Q: What does PET-MAD-S 1.6 (machine-learned potential) give for LiHF2 (P4/mmm)?
A: The volume of the conventional unit cell is 44.54 Å³ and the number of formula units Z is 1.

Task: estimate the DFT-PBEsol result for Ti2GeN (P63/mmc).
Answer: volume of the conventional unit cell (Z = 2) 100.0 Å³ and volume per atom 12.50 Å³

Q: What does AM05 give for Co$_4$N (#221)?
A: The volume of the conventional unit cell (5 atoms) is 49.16 Å³.

Task: estimate the MS-PBEl result for In2Se5 (I4/m).
Answer: volume of the conventional unit cell (14 atoms) 417.8 Å³